DFT results

Q: What does HSE give for KPbBi (space group Pnma, no. 62)?
A: The theoretical E_g is 0.00 eV.

Q: What does AM05 give for BaPbZr2O6 (space group Amm2) (+4.5% biaxial strain in the (001) plane, other dimensions held) (remark: doubtful)?
A: The direction-averaged hole mass m_h (harmonic mean) is 1.465 m_0.

Q: What does r²SCAN give for TlAuTe (space group P213)?
A: The electronic dielectric constant is 17.98, the lowest zone-centre optical mode frequency is 11 1/cm, the highest zone-centre vibrational frequency including the LO shift is 135 1/cm and the average polar-mode frequency ⟨ω⟩ is 36 1/cm.

Task: estimate the spin-polarised G0W0 from r2SCAN (with PBE+U's spin-orbit coupling added) result for rutile FeF2 (space group P42/mnm) (start: r²SCAN).
Answer: spin–orbit-corrected G₀W₀(r²SCAN) bandgap 4.07 eV, CBM spin splitting (G0W0+SOC, r²SCAN starting point) 0.00 eV and onset of unoccupied d states measured from the conduction band bottom (G0W0+SOC, r2SCAN starting point) 0.79 eV

Task: estimate the r²SCAN result for Na₇Zn₃Cl₁₃ (space group P6₃, no. 173).
Answer: maximum longitudinal piezoelectric stress coefficient 0.31 C m⁻², hydrostatic piezoelectric strain constant 21.6 pC/N, maximum electromechanical coupling coefficient k_t² 9.7 %, minimum principal piezoelectric strain coefficient for a field along the polar axis -11.4 pC/N, maximum e31,f 0.47 C m⁻² and maximum piezoelectric energy-harvesting FOM (e31,f)²/(ε_0ε_r) 3.3 GPa

In experiments on NaNbO3 (Pbcm), the band gap is 3.48 eV.
Task: estimate the HSE result for P-phase NaNbO3 (space group Pbcm).
Answer: theoretical E_g 3.87 eV

Q: What does SevenNet-0 (machine-learned potential) give for cesium magnesium bromide (CsMgBr₃) (space group P6₃/mmc, no. 194)?
A: The atomic volume is 34.5 Å³ per atom.

Q: What does GGA-PBE give for Fe2O2(CO3) (space group Cmm2)?
A: The theoretical E_g is 1.21 eV.